Crystal, Symmetry, Theory, net magnetic moment μ [Bohr magnetons per atom]
NpPbBr₆, C2/m, r2SCAN+rVV10, 0.38
TiCr₄Se₈, P3̄m1, r2SCAN meta-GGA, 0.92